When Sc2TeSe (space group P63/mmc) is calculated with SCAN, the unit cell volume (8 atoms) is 180.0 Å³.

We ran DFT (r2SCAN) on hexagonal La2HfN2Te2 (space group #187) and found that its unit cell volume (Z = 1) is 163.0 Å³ and its volume per atom is 23.29 Å³.

When orthorhombic TaRh (space group #62) is calculated with r2SCAN+SOC, the unit cell volume (8 atoms) is 127.3 Å³ and the volume per atom is 15.91 Å³.

When rock-salt zirconium carbide is calculated with DFT-PBE, the cell volume V is 105.4 Å³ and the number of atoms in the cell is 8.